First-principles data

* ZrMnZn₃Cu (R3m): GGA-PBEsol unit-cell volume (hexagonal axes) 253.6 Å³, number of formula units Z 3, volume per atom 14.09 Å³
* Ga3Al5N7As (P3m1): r²SCAN unit cell volume (Z = 1) 200.5 Å³, volume per atom 12.53 Å³
* NaInTe₂ (I4/mcm): GGA-PBEsol conventional cell volume 481.2 Å³, number of formula units Z 4
* YAg2Al (Fm-3m): GGA-PBEsol unit cell volume (Z = 4) 305.7 Å³
* Pb₄Zn₂Se₅Te (P3̄m1): GGA-PBEsol unit-cell volume 306.4 Å³, number of atoms in the cell 12
* NaAlS2 (I-4m2): HSE06 conventional cell volume (Z = 2) 162.3 Å³
* CaIn2CdCl6 (R3): HSE06 conventional cell volume (hexagonal axes) 882.7 Å³, number of formula units Z 3
* BaAl₂Se₂Te₂ (Cccm): r2SCAN+D4+SOC unit cell volume 907.2 Å³, number of formula units Z 4, volume per atom 32.40 Å³
* Pd₂S₃ (R3̄m): rev-vdW-DF2 unit cell volume (hexagonal axes) 515.4 Å³, number of formula units Z 6, volume per atom 17.18 Å³
* FeTiO₃ (Cmcm): r2SCAN+U conventional cell volume (Z = 4) 296.0 Å³
* MnVSe3F (Cm): r2SCAN+rVV10 cell volume V (144 atoms) 2724 Å³, volume per atom 18.92 Å³
* Ni₃Pt₇ (P1̄): r²SCAN volume of the unit cell 283.2 Å³, number of atoms in the cell 20
* 24R-SiC: r²SCAN conventional cell volume (hexagonal axes, Z = 24) 495.3 Å³
* ZrGeTe4 (Cmc21): rev-vdW-DF2 volume of the conventional unit cell 710.4 Å³, number of formula units Z 4
* Ga₃V₃N₈ (Pm): PET-OMat-S (machine-learned potential) cell volume 180.5 Å³, number of formula units Z 1
* Bi₄S₃Te₃ (C2/m): rVV10 unit cell volume (20 atoms) 646.3 Å³
* AlSeCl (P-1): MACE-MPA-0+D3(BJ) (machine-learned potential) volume of the unit cell (6 atoms) 158.3 Å³
* RbKAu2F8 (I-4): r²SCAN unit cell volume 401.0 Å³, number of formula units Z 2
* CsLuF₄ (Fd3̄m): PBE0 cell volume V 1678 Å³, number of atoms in the cell 96
* WO3 (P-421m): r²SCAN unit cell volume 223.1 Å³, number of atoms in the cell 16
* Zr3Ni3Sb4 (I-43d): GGA-PBEsol volume of the unit cell 732.4 Å³, number of atoms in the cell 40
* Zn₂PCl (I4̄2d): r²SCAN volume of the unit cell 348.5 Å³, number of formula units Z 4, volume per atom 21.78 Å³
* Pt₂RhSe₆ (C2/m): r2SCAN+rVV10 cell volume V 362.2 Å³, number of formula units Z 2
* Re₄CN (P6̄m2): r²SCAN unit cell volume (Z = 1) 68.82 Å³